First-principles data

| crystal | space group | theory | remark | net moment [μB/formula unit] |
|---|---|---|---|---|
| orthorhombic lithium silver iron oxide (LiAgFe2O4) | #74 | PBE+U | - | 0.00 |
| triclinic copper molybdenum sulfide (Cu2Mo2S5) | #2 | r2SCAN+rVV10 | - | 0.00 |
| trigonal Mo2SbAs3Te4 | #156 | r2SCAN+rVV10 | - | 0.00 |
| tetragonal Be4MnN4Cl | #82 | r2SCAN+rVV10 | - | 2.0 |
| triclinic FeO(OH)·H2O | #1 | r2SCAN+U+rVV10 | - | 0.00 |
| TbZnPO | R-3m | HSE06+D3 | 4f moments left out | 0.00 |
| MnCoSi | P-62m | LDA (VWN) | - | 3.09 |
| trigonal Cr4Mg2CAs | #164 | AM05 | - | 0.00 |
| orthorhombic terbium bismuth oxide (Tb3BiO7) | #63 | hybrid DFT (HSE06) | 4f moments left out | 0.00 |
| Ge2N3H | Cmc21 | r2SCAN+rVV10 | - | 0.00 |
| tetragonal lithium neodymium sulfide (LiNdS2) | #129 | DFT (r2SCAN) | 4f moments left out | 0.00 |
| hexagonal cesium manganese bromide (CsMnBr3) | #194 | r2SCAN+U+rVV10 | - | 0.00 |
| orthorhombic calcium yttrium nickel silicide (CaYNiSi2) | #63 | DFT (r2SCAN) | - | 0.00 |
| monoclinic holmium iridium silicide (Ho2Ir2Si) | #15 | DFT (r2SCAN) | 4f moments left out | 0.00 |
| tetragonal Ag8Cu8Hg8Ge7VS32 | #82 | DFT (r2SCAN) | the magnetic order is undecided | 1.00 |
| monoclinic cerium vanadium oxide (CeVO4) | #14 | DFT (r2SCAN) | the magnetic order is undecided | 1.00 |
| tetragonal silver aluminum telluride (AgAlTe2) | #122 | HSE06+D3 | - | 0.00 |
| cubic manganese telluride (MnTe) | #216 | hybrid DFT (HSE06) | other calculations of this phase find no net moment | 5.0 |
| orthorhombic V3GeO8 | #71 | DFT (PBEsol) | another spin order may be lower | 3.00 |
| hexagonal Rh-Ni compound RhNi3 | #194 | DFT (r2SCAN) | - | 3.37 |
| Suzuki phase Li6MgF8 | - | DFT (r2SCAN) | - | 0.00 |
| cubic Nb-Ni compound NbNi3 | #221 | hybrid DFT (HSE06) | another spin order may be lower | 1.11 |
| cubic Ti6Al2CO | #225 | DFT (r2SCAN) | - | 0.00 |
| tetragonal iron palladium hydride (FePd2H2) | #139 | DFT (r2SCAN) | - | 0.00 |
| Cr2Ni5Ir2 | P-1 | DFT (r2SCAN) | - | 0.00 |
| CsSmCdSe3 | Cmcm | DFT (r2SCAN) | 4f moments left out | 0.00 |
| TaO2 | C2221 | r2SCAN+rVV10 | - | 0.00 |
| orthorhombic NH4RbCd2F6 | #31 | r2SCAN+rVV10 | - | 0.00 |
| spinel ZnSc2Se4 | - | r2SCAN+rVV10 | - | 0.00 |
| BaRhPt3Au | P-6m2 | DFT (r2SCAN) | - | 0.00 |
| rhombohedral TlAsF6 | #148 | DFT (r2SCAN) | - | 0.00 |
| hexagonal manganese phosphide (Mn12P7) | #174 | DFT (r2SCAN) | - | 0.00 |